Calculated properties

r2SCAN+rVV10 run on Mo(110)/YAlO₃(100) stack (remark: this method failed a lab check: a work of adhesion's change between two substrates) finished: interfacial work of separation = 1.80 J m⁻², W_adh (upper limit 2 × metal surface energy) = 1.80 J m⁻², wetting angle θ = 118 deg
r2SCAN meta-GGA run on O16 P3 V1 Zn6 (space group P1, No. 1) finished: ratio of bulk to shear moduli (K/G) = 1.45, longitudinal speed of sound = 4.13 km/s, transverse elastic wave velocity v_t = 2.48 km/s, v_m = 2.74 km/s, θ_Debye = 347 K, κ_min = 0.92 W m⁻¹ K⁻¹
WC run on Au5 Cs4 K1 (space group P4/mmm, No. 123) finished: minimum optical phonon frequency ω_min at the Γ point (imaginary modes negative) = 24.45 1/cm
r2SCAN+U+rVV10 run on Br8 Cd1 Fe2 K1 (space group C2/m, No. 12) finished: volume per atom = 32.0 A^3/atom
HSE06 hybrid DFT run on Ca5Sb2As2 (space group Cmce), (110) surface, ending in half a plane of Ca over Ca and Sb, from the bulk band edges finished: CBM depth below vacuum = 2.85 eV
r2SCAN meta-GGA run on Nb8V (space group I4/mmm) finished: log-log slope of magnetic moment versus volume = 3.51
r2SCAN+U+rVV10 run on Cl6 Co1 K1 Ni1 (space group P312, No. 149) finished: ΔE_hull = 76 meV/atom, mass per unit volume = 2.81 g/cm3
r2SCAN+rVV10 with HSE06 band edges run on lanthanum sulfide (space group Pnma, No. 62), Mg_La, Wyckoff position 4c at (0.26, 0.25, 0.96) finished: (+/0) level relative to the valence band maximum = 0.61 eV, (+/0) level's depth below the conduction band minimum = 1.12 eV, (0/−) level relative to the valence band maximum = 0.76 eV, (0/−) level's depth below the conduction band minimum = 0.97 eV
r2SCAN+rVV10 run on ThN(110) grown on V₂MoO₈(010) finished: shortest nearest-neighbour distance across the interface = 2.19 angstrom, interface dipole potential step ΔV = -3.02 eV
r2SCAN meta-GGA run on Cu1 Ga1 Rh1 Sc1 (space group F4̄3m, No. 216) finished: Fermi-level density of states = 0.53 per eV per atom
r2SCAN meta-GGA run on Ga6 Sn1 Zn1 (space group P1̄, No. 2) finished: L* (CIELAB colour) = 92, CIELAB a* (+ red, − green) = -1, b* value = -4, C* (CIELAB color) = 4
mBEEF run on Mg2TaN3 (space group C2/c), +1.5% uniaxial strain along [010], other dimensions held finished: effective mass of electrons = 0.65 m_0
DFT-LDA run on Cr2 Ni1 (space group Fmmm, No. 69) finished: mean density of states in a window of roughly ±0.2 eV centred on E_F = 0.902 states/eV per atom, mean Fermi velocity ⟨v_F⟩ = 3.267 10⁵ m/s
r2SCAN meta-GGA run on La3 S8 Y5 (space group R3̄m, No. 166) finished: elastic stiffness C11 = 150 GPa, elastic stiffness C12 = 48.3 GPa, elastic stiffness C13 = 79.2 GPa, elastic stiffness C33 = 123 GPa, elastic stiffness C44 = 73.8 GPa, elastic stiffness C14 = -33.0 GPa
r2SCAN+U, from the elastic constants run on Cu2 Nb2 O7 (space group P1̄, No. 2) finished: polycrystalline P-wave velocity V_P = 5.03 km/s, v_t (polycrystal) = 2.74 km/s, θ_D from the elastic constants C_ij = 374 K
r2SCAN+rVV10 run on C₈H₄O₆U (space group C2/c, No. 15) finished: d_NN(H–C) = 1.08 angstrom, d_NN(C–O) = 1.26 angstrom, shortest C–C distance = 1.39 angstrom, d_NN(U–O) = 1.77 angstrom
r2SCAN + spin-orbit coupling run on marcasite-type RuTe2 (space group Pnnm) (remark: The undoped crystal's own electrons and holes change the coefficient by 10 μV/K or more up to 10¹⁸ per cm³ at 600 K and up to 10¹⁹ at 900 K, and the second set's often at heavier doping and lower temperature too. Those values hang on the gap, and on giving electrons and holes the same relaxation time. r2SCAN usually makes a gap too narrow. HSE06 gives these bands a gap of 0.97 eV) finished: 300 K conductivity-to-relaxation-time ratio (undoped) = 0.00025 ×10¹⁸ per Ω m s, 600 K conductivity-to-relaxation-time ratio (undoped) = 0.066 ×10¹⁸ per Ω m s, 900 K conductivity-to-relaxation-time ratio (undoped) = 0.58 ×10¹⁸ per Ω m s
HSE06 hybrid DFT run on Na2 O6 Tc1 W1 (space group P2₁/c, No. 14) finished: volume per atom = 11.2 A^3/atom
r2SCAN meta-GGA run on Mg3 Mo1 O6 (space group R3̄, No. 148) finished: mass per unit volume = 4.08 g/cm3, formation energy ΔE_cp relative to the most competing phases = 60 meV/atom, atomisation energy per atom = 5.40 eV per atom
r2SCAN with HSE06 band edges run on Al1 Ca3 P3 (space group Pnma, No. 62), Al_Ca, Wyckoff position 4c at (0.27, 0.25, 0.29) finished: (+/0) level relative to the valence band maximum = 1.54 eV, (+/0) level's depth below the conduction band minimum = 0.02 eV
DFT (PBEsol) run on Sc3CoIn2 (space group P4/mmm) finished: a = 3.200 angstrom, lattice constant c = 11.30 angstrom, mass per unit volume = 6.074 g/cm3, nearest-neighbor distance averaged over all atoms = 2.882 angstrom
r2SCAN+U run on Hg₂Co₂O₂(SO₄)₂·H₂O (space group Pbcm, No. 57) finished: total magnetic moment per atom = 0.00 μ_B/atom
MACE-MPA-0 (machine-learned potential) run on Mg1 Te5 Zn4 (space group I4̄m2, No. 119) finished: volume per atom = 30.8 A^3/atom
r2SCAN meta-GGA run on In1 Nb12 Sb3 (space group Pmmm, No. 47) finished: density of states at the Fermi level with spin-orbit coupling = 1.06 per eV per atom
r2SCAN+rVV10 run on Hg3 Mg1 S4 (space group P4̄3m, No. 215) finished: ΔE_hull = 54 meV/atom, atomisation energy per atom = 2.60 eV per atom, mass per unit volume = 6.32 g/cm3, formation energy E_f calculated with spin–orbit coupling (SOC) = -0.561 eV per atom
r2SCAN meta-GGA run on MnHC₂O₃ (space group P2₁/c, No. 14) finished: shear modulus = 18.7 GPa, Young's modulus E = 50.1 GPa, ν = 0.34, mass per unit volume = 2.91 g/cm3, hydrostatic bulk modulus = 47.8 GPa, Ranganathan–Ostoja-Starzewski anisotropy index = 3.6
r2SCAN meta-GGA run on Ga2 Mg1 Zr2 (space group P4/mbm, No. 127) finished: ε_2^inter(0.5 eV) = 36, ε_2^inter(0.75 eV) = 39, ε_2^inter(1 eV) = 38, ε_2^inter(1.25 eV) = 33, ε_2^inter(1.5 eV) = 31, ε_2^inter(2 eV) = 21
r2SCAN meta-GGA run on Ca1 Rh2 Y1 Zn1 (space group Imm2, No. 44), T = 300 K finished: heat-carrier mean free path (median) = 19 nm, median speed of heat-carrying phonons = 2.1 km/s, median heat-carrier lifetime = 7.8 ps
HSE06+D3 run on B1 Br1 Cl1 I1 (space group P2₁/m, No. 11), (010) in-plane biaxial strain of +1% finished: calculated minimum direct band gap = 4.731 eV
r2SCAN+rVV10 with HSE06 band edges run on cubic LaAlO₃(110) on cubic ZrO₂(110), lattice match 2 finished: valence band offset of LaAlO₃ with respect to ZrO₂ = 0.417 eV, conduction band offset of LaAlO₃ with respect to ZrO₂ = 0.291 eV
r2SCAN meta-GGA run on rubidium hydrogen sulfate (space group P2₁/c, No. 14) finished: wavenumber of the highest-lying longitudinal polar phonon = 3021 1/cm
r2SCAN meta-GGA run on Sr2CuZnO2Se2 (space group P3m1) finished: Fermi-level density of states = 0.32 per eV per atom